## rhombohedral SrRh3 intermetallic in R-3m
r²SCAN results
density of states at the Fermi level: 1.01 per eV per atom

## CuCoMnSe3 in P21/m
r²SCAN+rVV10 results
density of states at the Fermi level: 0.32 per eV per atom

## tetragonal zirconium iron iridium silicide Zr2FeIr3Si4 in P-4m2
r²SCAN results
density of states at the Fermi level: 0.44 per eV per atom

## MgTi4GaC2 in P-6m2
r²SCAN results
density of states at the Fermi level: 0.46 per eV per atom